Calculated properties

Q: What does r²SCAN give for Na3MgHP2O8 (#2)?
A: The electron effective mass along a direction 16° from [101] is 0.48 mₑ, the electron effective mass along a direction 19° from [1−1−1] is 0.50 mₑ and the electron effective mass along a direction 10° from [110] is 0.52 mₑ.

Q: What does r²SCAN give for Hf2ON2 (#1)?
A: The electron effective mass at 19° from the b axis is 0.63 mₑ, the electron effective mass along a direction 18° from [011] is 0.66 mₑ and the CB effective mass me* at 7° from the a* direction is 0.74 mₑ.

Q: What does r²SCAN give for K3NbO(PO4)2 (#14)?
A: The effective mass of electrons along the crystallographic a axis is 0.90 mₑ.

Task: estimate the r²SCAN result for Ag5SbSe4 (#36).
Answer: effective mass of electrons along the crystallographic a axis 0.13 mₑ, me*[001] 0.14 mₑ and b-axis electron effective mass 0.28 mₑ